PoSe2 (P-3m1), temperature: 600, bands: hse06, carriers: holes, doping: 19 | strained cells' levels (r2SCAN, without spin-orbit coupling) | deformation potential constant for holes: 3.0 eV
Cd2SiS4 (I-42m) | strained cells' levels (r2SCAN, without spin-orbit coupling) | deformation potential constant for holes: 0.3 eV
Rb2Sn2O3 (R-3m) | strained cells' levels (r2SCAN, without spin-orbit coupling) | deformation potential constant for holes: 0.6 eV
MgCd3Sb8 (C222), temperature: 600, bands: hse06, carriers: holes, doping: 19 | strained cells' levels (r2SCAN, without spin-orbit coupling) | deformation potential constant for holes: 1.0 eV